DFT (r2SCAN) predicts that the Bi1 Ca2 F1(132) surface (Cmcm) has a γ_surf of 0.56 J/m2.

DFT (r2SCAN) predicts that the Be1 Ge2 N4 Zn1(102) surface (I4̄) has a γ_surf of 2.15 J/m2.

As measured, Pb (fcc, Fm-3m) has a mean surface energy of 0.61 J/m² (value for 0 K). DFT (r2SCAN) predicts that the fcc Pb(111) surface (outermost layer Pb, subsurface Pb) has a γ_surf of 0.32 J/m2.

DFT (r2SCAN) gives the In9 Ni4 Y11(010) surface (Cmmm) a γ_surf of 1.23 J/m2.

DFT (r2SCAN) predicts that the Au1 Sc1 Si1(101̄3) surface (P6̄m2) has a γ_surf of 1.47 J/m2.

DFT (r2SCAN) predicts that the Ni3 Ti7(105) surface (P4/mmm) (no spin) has a γ_surf of 1.99 J/m2.

DFT (r2SCAN) predicts that the Cu1 Pr2 Si2(100) surface (C2/m) has a γ_surf of 1.11 J/m2.

DFT (r2SCAN) predicts that the Mn1 Sb1 Sn1(111) surface (Fmmm) (outermost layer Sb, subsurface Mn) has a γ_surf of 0.53 J/m2.

r2SCAN+rVV10 predicts that the (001) surface of AgCuFeAlTe4 (Pmm2) has a γ_surf of 0.33 J/m2.

DFT (r2SCAN) gives the (110) surface of Nb4V2Si5 (Ibam) (ending in Si over Si and Si) a γ_surf of 2.03 J/m2.

r2SCAN+rVV10 predicts that the ordered SiSe₀.₂₅S₀.₇₅(11̄0) surface (P1̄) (remark: perhaps lowered by a distortion) has a γ_surf of 0.28 J/m2.

DFT (r2SCAN) gives the Al3 O6 Ru1(112̄0) surface (R3̄c) (remark: may be polar) a γ_surf of 2.14 J/m2.

DFT (r2SCAN) gives the α-ZrW₂O₈(110) surface a γ_surf of 0.66 J/m2.

DFT (r2SCAN) predicts that the Ti1 W1(110) surface (Fd3̄m) (outermost layer Ti1 W1, subsurface Ti1 W1) has a γ_surf of 2.46 J/m2.

DFT (r2SCAN) predicts that the Fe1 Li1 P1(001) surface (P4/nmm) has a γ_surf of 0.44 J/m2.

DFT (r2SCAN) gives the In1 S1(010) surface (Pnnm) (outermost layer S, subsurface In) a γ_surf of 0.61 J/m2.

DFT (r2SCAN) gives the Ca1 Ge1 Li2 O4(001) surface (I4̄2m) (outermost layer a half-occupied layer of Li, subsurface 2 O) a γ_surf of 0.94 J/m2.

r2SCAN+rVV10 gives the Ge3 Y1(041) surface (Cmcm) a γ_surf of 1.10 J/m2.

r2SCAN+rVV10 gives the (31-1) surface of Sr2Bi2O2S3 (C2/m) a γ_surf of 0.57 J/m2.

DFT (r2SCAN) gives the Al3 Ge2 Pt6 Si1(201̄) surface (P2₁) a γ_surf of 1.54 J/m2.

DFT (r2SCAN) predicts that the Al1 Ta1 Y1(100) surface (P4/nmm) (6.1 Å film) has a γ_surf of 1.80 J/m2.

DFT (r2SCAN) predicts that the Ag1 Mn2 Zn9(110) surface (P4/mmm) has a γ_surf of 1.19 J/m2.

r2SCAN+U gives the La2 Ni1 O4(110) surface (Cmce) (outermost layer a half-occupied layer of Ni, subsurface La) a γ_surf of 1.17 J/m2.

DFT (r2SCAN) predicts that the N3 Sr1 W1(101̄) surface (P2₁/c) has a γ_surf of 0.98 J/m2.

GAM predicts that the Ca1 Ge3 V1(101̄0) surface (P6₃/mmc) (21.3 Å film) (remark: doubtful: it includes the strain energy of another functional's geometry) has a γ_surf of 0.61 J/m2.

r2SCAN+rVV10 predicts that the K₂Mg(CO₃)₂·4H₂O(101̄) surface (P2₁/c) (outermost layer H, subsurface H, O₂H₂, O and KC) has a γ_surf of 0.42 J/m2.

optPBE-vdW gives the (110) surface of LaYGa2 (P4/mmm) (20.5 Å film) (remark: doubtful: it includes the strain energy of another functional's geometry) a γ_surf of 1.01 J/m2.

DFT (r2SCAN) predicts that the F7 K2 Pa1(101̄) surface (C2/c) (outermost layer F, subsurface K) has a γ_surf of 0.26 J/m2.

DFT (r2SCAN) gives the Co1 O4 Sm1 Sr1(110) surface (I4mm) (no spin) a γ_surf of 1.38 J/m2.

r2SCAN+SOC predicts that the ordered Hf₀.₅Ti₀.₅N(112̄0) surface (R3̄m) (4.6 Å film) (remark: doubtful: it includes the strain energy of another functional's geometry) has a γ_surf of 3.06 J/m2.

r2SCAN+rVV10 gives the (211) surface of Ba4P2S (I-42d) (remark: perhaps lowered by a distortion) a γ_surf of 0.68 J/m2.

DFT (r2SCAN) predicts that the Si2 Ta3(110) surface (P4/mbm) (outermost layer a half-occupied layer of Ta₂Si₂, subsurface Si) has a γ_surf of 2.54 J/m2.